Compound & Symmetry & System & Theory & Remark & Result \\
\hline
MgSiAsP & Cc & - & r2SCAN with HSE06 band edges & - & p-type pinning level above the valence band edge 0.19 eV; n-type Fermi-level limit below the conduction band edge -0.13 eV \\
BaSmCl5 & C2/c & - & DFT-HSE06 & 4f levels left out & theoretical Eg^dir 5.39 eV \\
CoNi6Sb & P4/mmm & +0.5% biaxial strain in the (110) plane & DFT-r2SCAN & - & cell length a 3.607 Å; lattice constant c 7.202 Å; ρ_calc 9.444 g/cm³; average nearest-neighbor distance ⟨dNN⟩ 2.488 Å; shortest Ni–neighbor distance in the first coordination shell 2.471 Å; d_max from Ni to its first coordination shell 2.629 Å \\
cubic Ni3Zr3Sb4 & I-43d & - & DFT-r2SCAN & - & highest LO frequency of the IR-active modes 271 cm-1 \\
trigonal In2Ca2S5 & P-3m1 & - & r2SCAN + SOC & The undoped crystal's own electrons and holes change the coefficient by 10 μV/K or more up to 10¹⁸ per cm³ at 900 K, and the second set's often at heavier doping and lower temperature too. Those values hang on the gap, and on giving electrons and holes the same relaxation time. r2SCAN usually makes a gap too narrow. HSE06 gives these bands a gap of 1.64 eV & intrinsic conductivity normalised by the relaxation time τ at 600 K 9.6e-05 ×10¹⁸ per Ω m s; intrinsic conductivity normalised by the relaxation time τ at 900 K 0.0060 ×10¹⁸ per Ω m s \\
monoclinic ZnHgSe2 & Cm & - & r2SCAN+rVV10 & - & theoretical Eg^dir 0.36 eV; theoretical E_gap with SO coupling 0.29 eV \\
rhombohedral AmLi4As2 & R-3m & - & DFT-r2SCAN & - & C_abs/V of a small sphere in water (400–700 nm) 5.9 μm²/μm³; C_abs/V of a small sphere in water (700–1350 nm) 5.6 μm²/μm³ \\
rhombohedral Fe8Nb3Mg & R3m & - & DFT-r2SCAN & - & bulk modulus 148 GPa \\